With r²SCAN+U+rVV10, we obtain for KMn5Cl12 [P2_1/m, monoclinic] an energy above hull of 47 meV/atom, a states at Fermi level of 0.10 per eV per atom, an unenhanced Sommerfeld coefficient of 4.1 mJ/(mol K²) and a density of 2.85 g/cm³.
Calculations on SrPdGe [P21/c] with r2SCAN yield an energy above hull of 0.0 meV/atom, a cohesive energy of 4.06 eV/atom, a states at Fermi level of 0.25 per eV per atom, an unenhanced Sommerfeld coefficient of 1.77 mJ/(mol K²) and a density of 6.27 g/cm³.
With r2SCAN, we obtain for SrPd2InSn [P4/nmm] an energy above hull of 1 meV/atom, a cohesive energy of 3.86 eV/atom, a states at Fermi level of 0.55 per eV per atom, an unenhanced Sommerfeld coefficient of 6.50 mJ/(mol K²), a density of 7.60 g/cm³ and a formation energy with spin-orbit coupling of -0.729 eV/atom.
Calculations on Ca3Tl2Pb [Cmmm, orthorhombic] with r2SCAN yield an energy above hull of 4 meV/atom, a cohesive energy of 2.78 eV/atom, a states at Fermi level of 0.43 per eV per atom, an unenhanced Sommerfeld coefficient of 6.12 mJ/(mol K²), a density of 6.99 g/cm³ and a formation energy with spin-orbit coupling of -0.616 eV/atom.
With r2SCAN, we obtain for Hf2Pt3 [Cmcm, orthorhombic] an energy above hull of 14 meV/atom, a cohesive energy of 7.14 eV/atom, a states at Fermi level of 0.43 per eV per atom, an unenhanced Sommerfeld coefficient of 5.05 mJ/(mol K²), a density of 17.78 g/cm³ and a formation energy with spin-orbit coupling of -1.160 eV/atom.
Calculations on Ca2AgAl4Si3 [P-4m2] with r2SCAN yield an energy above hull of 125 meV/atom, a cohesive energy of 3.77 eV/atom, a states at Fermi level of 0.42 per eV per atom, an unenhanced Sommerfeld coefficient of 10.0 mJ/(mol K²) and a density of 3.21 g/cm³.
With r²SCAN+U, we obtain for Co2Pt2O7 [Fd-3m, cubic] an energy above hull of 97 meV/atom, a states at Fermi level of 0.35 per eV per atom, an unenhanced Sommerfeld coefficient of 9.2 mJ/(mol K²), a density of 9.00 g/cm³ and a formation energy with spin-orbit coupling of -0.867 eV/atom.
With r2SCAN, we obtain for Pd5Cu2Si [Pbam, orthorhombic] an energy above hull of 6 meV/atom, a cohesive energy of 4.48 eV/atom, a states at Fermi level of 0.40 per eV per atom, an unenhanced Sommerfeld coefficient of 7.52 mJ/(mol K²) and a density of 10.42 g/cm³.